DFT results

Calculations on V6BC3 (P21/m, #11) with DFT (r2SCAN) yield an interband ε2 averaged over 800–2500 nm of 43. With DFT (r2SCAN), we obtain for Na3ReO5 (P3121) a highest longitudinal piezoelectric constant e of 0.37 C/m², a longitudinal d_max of 7.5 pC/N, a largest shear piezoelectric modulus d of 15.4 pC/N, a hydrostatic d coefficient magnitude of 0.0 pC/N, a maximum longitudinal piezoelectric voltage coefficient of 88.0 mV m/N and a square of the maximum thickness-mode electromechanical coupling factor of 1.9 %. Calculations on MnAlW2O8 (Pc, #7) with r2SCAN+U and HSE06 yield a stiffness matrix element C44 of 77.5 GPa, a stiffness matrix element C55 of 107 GPa, a stiffness matrix element C66 of 92.7 GPa, a stiffness matrix element C15 of -11.7 GPa, a stiffness matrix element C25 of -7.4 GPa and a stiffness matrix element C35 of -20.6 GPa. Calculations on InVO4 (Cmcm) (at 300 K) with DFT (r2SCAN) yield a phonon thermal conductivity of 12 W/mK, a κL (isotopically pure) of 12 W/mK, a phonon thermal conductivity for a grain size of 100 nm of 6.2 W/mK, a thermal diffusivity α (lattice only) of 5.2 mm²/s, a CV/V of 2.25 MJ/(m³ K) and a heat-capacity-weighted mean anharmonic linewidth relative to frequency (%) of 1.5. Calculations on Sc2CoNi (Fm-3m) with r2SCAN+SOC yield a m_orb(Sc) for M ∥ a of -0.005 μ_B, a m_orb(Co) for M ∥ a of 0.044 μ_B and a m_orb(Ni) for M ∥ a of 0.034 μ_B. Calculations on Y4MgZn3 (Pmmm, #47) with DFT (r2SCAN) yield a D(EF) of 0.96 per eV per atom. With DFT (r2SCAN), we obtain for Ni3RhCu (P21/m) an average Bader volume per Ni atom of 10.8 Å^3, an average Bader volume per Rh atom of 14.3 Å^3 and an average Bader volume per Cu atom of 10.9 Å^3. With r2SCAN with HSE06 band edges, we obtain for P_{Si} in low carnegieite (NaAlSiO4) (site 4a at 0.03 0.44 0.62, in the growth that favours it most) (remark: further charges may be stable) a defect formation energy ΔHD,q (q = +1, EF = EV) of -3.56 eV and a defect formation energy ΔHD,q (q = -1, EF = EV) of 8.05 eV. With r2SCAN+rVV10 shifted to the HSE06 gap, we obtain for BaAgAuGeSe4 (C2, #5) a n∞ of 2.73, an optical dielectric constant of 7.47, a refractive index at a wavelength of 589 nm of 3.08, an optical anisotropy Δn in the long-wavelength limit of 0.211, a birefringence Δn at 589 nm of 0.338 and a lowest photon energy with direct absorption coefficient α_dir ≥ 1 μm⁻¹ of 1.97 eV. Calculations on Na2TaNbSe4 (P-6m2) with DFT (r2SCAN) yield an energy above hull (E_hull) of 0.0 meV/atom, an atomization energy per atom of 4.48 eV atom⁻¹, a crystal density of 6.50 g/cm^3 and a formation energy with SOC of -1.142 eV atom⁻¹. Calculations on Ti2PtAu (P4/mmm, #123) with DFT (r2SCAN) yield a mean Bader charge on titanium atoms of 1.36 e, a mean Bader charge on platinum atoms of -1.48 e and a mean Bader charge on gold atoms of -1.24 e. With DFT (r2SCAN), we obtain for Ca2Ni2Sn3 (C2/m, #12) a volume-normalized absorption cross section of a small nanosphere in water (400–700 nm) of 18 μm²/μm³ and a volume-normalized absorption cross section of a small nanosphere in water (700–1350 nm) of 6.5 μm²/μm³. Calculations on Sc39N34 (P-3m1, #164) with DFT (r2SCAN) yield an average Bader volume per Sc atom of 9.8 Å^3 and an average Bader volume per N atom of 14.3 Å^3. Calculations on YAgAl (Pnma, #62) with DFT (r2SCAN) yield a zz component of the Y electric-field-gradient tensor in its principal axis system of -2.89 ×10²¹ V/m², a (Vxx − Vyy)/Vzz at the Y site of 0.81, a zz component of the Ag electric-field-gradient tensor in its principal axis system of 5.77 ×10²¹ V/m², a (Vxx − Vyy)/Vzz at the Ag site of 0.20, a zz component of the Al electric-field-gradient tensor in its principal axis system of 2.02 ×10²¹ V/m² and a (Vxx − Vyy)/Vzz at the Al site of 0.08. With DFT (r2SCAN), we obtain for Pd5Sn2 (P4/mmm, #123) a volume per atom of 17.3 Å³ per atom. Calculations on Sr2Zn2Sb3 (C2/m, #12) with r2SCAN+rVV10 yield a shear modulus of 27.2 GPa, a Young's modulus (Y) of 67.9 GPa, a transverse contraction ratio of 0.25, a crystal density of 5.59 g/cm^3, a bulk modulus of 44.3 GPa and an elastic anisotropy (universal index) of 0.36. Calculations on Y2IrCu (P21/m) with DFT (r2SCAN) yield a R at λ = 450 nm of 53 %, a R at λ = 550 nm of 50 %, a R at λ = 633 nm of 49 % and a R at λ = 650 nm of 50 %. With r2SCAN with HSE06 band edges, we obtain for Se_{P} in BaP8 (P-1, #2) (site 2i at 0.1 0.38 0.67, in the growth that favours it most) a defect formation energy ΔHD,q (q = +1, EF = EV) of 0.80 eV, a defect formation energy ΔHD,q (q = 0, EF = EV) of 1.67 eV and a defect formation energy ΔHD,q (q = -1, EF = EV) of 2.65 eV. Calculations on V6WFe (Amm2, #38) with DFT (r2SCAN) yield a slope of ln(magnetic moment) vs. ln(volume) of 6.90. With r2SCAN+rVV10, we obtain for Cs2Mn3S4 (Ibam, #72) (remark: without LO-TO splitting) a maximum zone-center phonon frequency (no LO-TO splitting) of 324 cm-1. With DFT (r2SCAN), we obtain for LiRh2O4 (P2/m, #10) a shear modulus of 43 GPa and a Young's modulus (Y) of 111 GPa. Calculations on CuMgCl4 (P21/c) with r2SCAN+rVV10 yield a valence-band density-of-states effective mass of 5.8 m₀, a valence band effective density of states Nv at room temperature of 3.5e+20 cm^-3 and an energy offset ΔE to the next same-spin valence band of 0.00 eV. With DFT (r2SCAN), we obtain for SrB6 (Pm-3m, #221) a shear modulus of 120 GPa and a Young's modulus (Y) of 285 GPa. Calculations on hole transport in alpha-GaGeTe with r2SCAN+SOC (remark: The undoped crystal's own electrons and holes change the coefficient by 10 μV/K or more up to 10¹⁸ per cm³ at 600 K and up to 10¹⁹ at 900 K, and the second set's often at heavier doping and lower temperature too. Those values, of which some even have their sign reversed, hang on the gap, and on giving electrons and holes the same relaxation time. r2SCAN usually makes a gap too narrow. HSE06 gives these bands a gap of 0.80 eV) yield a thermopower at room temperature for a doping level of 1e+18 cm⁻³ of 327 uV/K, a thermopower at room temperature for a doping level of 1e+19 cm⁻³ of 153 uV/K and a thermopower at room temperature for a doping level of 1e+20 cm⁻³ of 49 uV/K.